Simulation summary

Nb2SiB2 in Pmmn by DFT-PBEsol → net moment m per formula unit 0.00 μ_B
Cr23C6 in Fm-3m by B3LYP → net moment m per formula unit 4.00 μ_B
BaAs4O6S in P6/mmm by rev-vdW-DF2 → net moment m per formula unit 0.00 μ_B
orthopyroxene manganese metagermanate by DFT-PBEsol (remark: in its own antiferromagnetic order) → net moment m per formula unit 0.00 μ_B